r²SCAN predicts that YSc₂Ru₅Si (R-3m) has a unit cell volume (hexagonal axes) of 886.7 Å³, a number of atoms in the cell of 54 and a volume per atom of 16.42 Å³. SevenNet-0 (machine-learned potential) gives MnPdAs (P-62m) a cell volume of 144.7 Å³ and a number of atoms in the cell of 9. WC gives Li₄CuNBrCl (Imm2) a cell volume of 262.2 Å³ and a number of formula units Z of 2. HSE predicts that NiAs-type BaO (P6₃/mmc) has a volume of the unit cell (4 atoms) of 81.61 Å³. GGA-PBEsol gives AlB3P3As (Cm) a volume of the unit cell of 226.9 Å³ and a number of atoms in the cell of 16. r²SCAN predicts that TlAlPAs (P3m1) has a volume of the conventional unit cell of 200.4 Å³, a number of formula units Z of 2 and a volume per atom of 25.05 Å³. GGA-PBEsol gives BeInAlSe4 (I-4) a volume of the conventional unit cell (Z = 2) of 330.5 Å³. DFT-LDA gives rock-salt LiCl (Fm-3m) a cell volume V of 123.9 Å³ and a number of atoms in the cell of 8. r²SCAN+rVV10 gives Tl2SBr6 (Fm-3m) a unit cell volume (36 atoms) of 1046 Å³ and a volume per atom of 29.06 Å³. r²SCAN gives Ru₁₄B₉ (P6₃/mmc) a unit cell volume of 498.2 Å³ and a number of formula units Z of 2. r²SCAN+U gives AlV₂O₄ (I4₁/amd) a unit cell volume (Z = 4) of 282.5 Å³. GGA-PBE predicts that AgAl₅Se₈ (F-43m) has a unit cell volume of 1258 Å³ and a number of atoms in the cell of 56.